Simulation summary

crystal; method; remark; valence band offset of the film with respect to the substrate [eV]; conduction band offset of the film with respect to the substrate [eV]
cubic GaAs(110)/rhombohedral CdCN2(11-20) heterostructure; r²SCAN+rVV10 with HSE06 band edges; -; 1.51; -0.781
tetragonal BaSrTi2O6(110) [perovskite (100)]/tetragonal Sr3Ti2O7(001) heterostructure; r²SCAN+rVV10 with HSE06 band edges; -; 0.32; 0.17
P3121 Te(10-10) on P4/nmm AcOBr(001); r²SCAN+rVV10 with HSE06 band edges; -; 2.77; -2.01
rhombohedral KHoS2(10-14)/monoclinic Ta2O5(100) heterostructure; r²SCAN+rVV10 with HSE06 band edges; 4f levels left out; 2.60; 1.10